With PBEsol, we obtain for UCoAl4 [P-62m, no. 189] (remark: other calculations of this phase find no net moment) a total magnetic moment of 1.62 μB/formula unit.